Computed values

PBEsol+DMFT predicts that PtCo5Al6 (space group Cmmm) (at 4 GPa) has a Sommerfeld coefficient γ of 36.58 mJ/(mol K²).
r2SCAN meta-GGA predicts that GdCu2Si2 (space group #139) has an energy above the convex hull of 0.0 meV atom⁻¹, an atomization energy per atom of 4.84 eV atom⁻¹, an electronic DOS g(E_F) of 0.24 per eV per atom, an unrenormalized Sommerfeld coefficient γ_0 of 2.75 mJ/(mol K²) and a calculated density of 7.17 g/cc.
r2SCAN meta-GGA gives TiRhGe (space group #189) an energy above the convex hull of 22 meV atom⁻¹, an atomization energy per atom of 5.48 eV atom⁻¹, an electronic DOS g(E_F) of 0.83 per eV per atom, an unrenormalized Sommerfeld coefficient γ_0 of 5.88 mJ/(mol K²) and a calculated density of 8.21 g/cc.
r²SCAN+DMFT at 600 K with a fixed double counting predicts that Y12Fe2Ni2CuPb (space group Immm) (double counting: fixed, bands: r2scan, kelvin: 600) has a spectral weight on magnetic ions normalised to the total at the poorer edge of the DMFT energy gap, assigned 0 if there is no gap or a broad band sets it of 0.00 % and an electronic heat capacity coefficient by DMFT of 27 mJ/(mol K²).
r2SCAN meta-GGA predicts that ScCo4Al3 (space group #123) has an energy above the convex hull of 16 meV atom⁻¹, an atomization energy per atom of 4.68 eV atom⁻¹, an electronic DOS g(E_F) of 0.18 per eV per atom, an unrenormalized Sommerfeld coefficient γ_0 of 3.44 mJ/(mol K²) and a calculated density of 6.08 g/cc.
PBEsol+DMFT predicts that CrRh2 (space group #194) (ε_biax = +1% in the (11-20) plane) has a Sommerfeld coefficient γ of 7.380 mJ/(mol K²).
r2SCAN meta-GGA predicts that Y2Ir3GaSi4 (space group #115) has an energy above the convex hull of 87 meV atom⁻¹, an atomization energy per atom of 6.06 eV atom⁻¹, an electronic DOS g(E_F) of 0.44 per eV per atom, an unrenormalized Sommerfeld coefficient γ_0 of 10.4 mJ/(mol K²), a calculated density of 9.23 g/cc and a formation energy E_f calculated with spin–orbit coupling (SOC) of -0.937 eV atom⁻¹.
r²SCAN+rVV10 predicts that Zr5As2Te4 (space group #166) has an energy above the convex hull of 12 meV atom⁻¹, an atomization energy per atom of 5.35 eV atom⁻¹, an electronic DOS g(E_F) of 0.28 per eV per atom, an unrenormalized Sommerfeld coefficient γ_0 of 7.4 mJ/(mol K²), a calculated density of 6.91 g/cc and a formation energy E_f calculated with spin–orbit coupling (SOC) of -1.164 eV atom⁻¹.
r2SCAN meta-GGA predicts that γ-Ag9In4 has an energy above the convex hull of 0.0 meV atom⁻¹, an atomization energy per atom of 2.78 eV atom⁻¹, an electronic DOS g(E_F) of 0.16 per eV per atom, an unrenormalized Sommerfeld coefficient γ_0 of 4.8 mJ/(mol K²) and a calculated density of 9.71 g/cc. Measurements on Ag9In4 (P-43m) find a density of 9.9 g/cm³ (Al4Cu9 type).
r2SCAN meta-GGA predicts that MgPdBi (space group #216) has an energy above the convex hull of 0.0 meV atom⁻¹, an atomization energy per atom of 3.20 eV atom⁻¹, an electronic DOS g(E_F) of 0.37 per eV per atom, an unrenormalized Sommerfeld coefficient γ_0 of 2.61 mJ/(mol K²), a calculated density of 8.36 g/cc and a formation energy E_f calculated with spin–orbit coupling (SOC) of -0.465 eV atom⁻¹.
r2SCAN meta-GGA gives SrCaPtAg (space group #216) an energy above the convex hull of 97 meV atom⁻¹, an atomization energy per atom of 3.67 eV atom⁻¹, an electronic DOS g(E_F) of 0.56 per eV per atom, an unrenormalized Sommerfeld coefficient γ_0 of 5.24 mJ/(mol K²), a calculated density of 7.28 g/cc and a formation energy E_f calculated with spin–orbit coupling (SOC) of -0.530 eV atom⁻¹.
r2SCAN meta-GGA predicts that Mg2Ag7ZnSb2 (space group #65) has an energy above the convex hull of 103 meV atom⁻¹, an atomization energy per atom of 2.56 eV atom⁻¹, an electronic DOS g(E_F) of 0.31 per eV per atom, an unrenormalized Sommerfeld coefficient γ_0 of 8.9 mJ/(mol K²), a calculated density of 7.99 g/cc and a formation energy E_f calculated with spin–orbit coupling (SOC) of -0.055 eV atom⁻¹.
PBEsol+DMFT gives ordered Sr0.5Ca0.5RuSi0.25Ge0.75 (space group #107) (ε_biax = +1.6% in the (001) plane) a Sommerfeld coefficient γ of 2.541 mJ/(mol K²).
r2SCAN meta-GGA gives Fe2RuGa (space group P4/mmm) an energy above the convex hull of 46 meV atom⁻¹, an atomization energy per atom of 4.75 eV atom⁻¹, an electronic DOS g(E_F) of 0.47 per eV per atom, an unrenormalized Sommerfeld coefficient γ_0 of 4.40 mJ/(mol K²) and a calculated density of 9.01 g/cc.
r2SCAN meta-GGA gives ScZr3Pd12 (space group P4/mmm) an energy above the convex hull of 0.0 meV atom⁻¹, an atomization energy per atom of 5.26 eV atom⁻¹, an electronic DOS g(E_F) of 0.09 per eV per atom, an unrenormalized Sommerfeld coefficient γ_0 of 3.2 mJ/(mol K²) and a calculated density of 10.42 g/cc.
PET-OMAD-S (machine-learned potential) gives CaPbF4 (space group #123) an α_V/3 (300 K) of 23.89 ppm/K, a mean Gruneisen parameter ⟨γ⟩ (300 K) of 2.188, a constant-pressure heat capacity at 300 K of 144.12 J/(mol K) and a standard entropy at 298.15 K of 181.86 J/(mol K).
PBEsol+DMFT gives Mn4PdFe (space group #38) a Sommerfeld coefficient γ of 36.876 mJ/(mol K²).
r2SCAN meta-GGA predicts that La3Ir (space group #62) has an entropy of lattice vibrations at 50 K of 50.4 J/(mol K), an entropy of lattice vibrations at 100 K of 106.0 J/(mol K), an entropy of lattice vibrations at 200 K of 171.2 J/(mol K), an entropy of lattice vibrations at 298 K of 210.4 J/(mol K), an entropy of lattice vibrations at 600 K of 279.6 J/(mol K) and an entropy of lattice vibrations at 1000 K of 330.8 J/(mol K).
PBEsol+DMFT gives V2S3 (space group R-3c) a Sommerfeld coefficient γ of 8.300 mJ/(mol K²).
PBEsol+DMFT gives Co4Ga3Ge (space group P4/mmm) a Sommerfeld coefficient γ of 32.296 mJ/(mol K²).
r2SCAN meta-GGA predicts that ordered Ba0.5Ca0.5MgIn2 (space group #166) has an energy above the convex hull of 83 meV atom⁻¹, an atomization energy per atom of 2.55 eV atom⁻¹, an electronic DOS g(E_F) of 0.28 per eV per atom, an unrenormalized Sommerfeld coefficient γ_0 of 2.68 mJ/(mol K²) and a calculated density of 4.82 g/cc.
r2SCAN meta-GGA predicts that TiTa2Mo5 (space group #139) has an energy above the convex hull of 48 meV atom⁻¹, an atomization energy per atom of 6.23 eV atom⁻¹, an electronic DOS g(E_F) of 0.67 per eV per atom, an unrenormalized Sommerfeld coefficient γ_0 of 12.72 mJ/(mol K²), a calculated density of 11.45 g/cc and a formation energy E_f calculated with spin–orbit coupling (SOC) of -0.136 eV atom⁻¹.
r2SCAN meta-GGA predicts that Ti2IrZn2 (space group #65) has an energy above the convex hull of 80 meV atom⁻¹, an atomization energy per atom of 4.36 eV atom⁻¹, an electronic DOS g(E_F) of 0.56 per eV per atom, an unrenormalized Sommerfeld coefficient γ_0 of 6.55 mJ/(mol K²), a calculated density of 9.34 g/cc and a formation energy E_f calculated with spin–orbit coupling (SOC) of -0.477 eV atom⁻¹.
r2SCAN meta-GGA gives FeRh2Cu2 (space group R-3m) an energy above the convex hull of 98 meV atom⁻¹, an atomization energy per atom of 4.68 eV atom⁻¹, an electronic DOS g(E_F) of 0.59 per eV per atom, an unrenormalized Sommerfeld coefficient γ_0 of 6.90 mJ/(mol K²) and a calculated density of 10.11 g/cc.